Within r2SCAN+DMFT at 600 K with a fixed double counting, Fe2Co13 in P-1 is found to have a magnetic-ion character at the poorer band edge in DMFT, set to 0 if gapless or if a wide band determines the gap of 0.00 % and an average long-lived magnetic moment of the Fe atoms from DMFT of 1.56 μ_B.
Er2Tc3Os in #194 was studied in PBEsol+DMFT at 600 K with a fixed double counting (remark: 4f levels left out), where its magnetic-ion character at the poorer band edge in DMFT, set to 0 if gapless or if a wide band determines the gap equals 0.00 %.
Within r2SCAN+DMFT at 600 K with a fixed double counting, Hf2Ti6MnB18 in #166 (double counting: fixed, bands: r2scan, kelvin: 600) is found to have a magnetic-ion character at the poorer band edge in DMFT, set to 0 if gapless or if a wide band determines the gap of 0.00 %.
GeV3O9 in P4/ncc (double counting: following, bands: r2scan, kelvin: 600) was studied in r2SCAN+DMFT at 600 K, where its magnetic-ion character at the poorer band edge in DMFT, set to 0 if gapless or if a wide band determines the gap equals 8 %.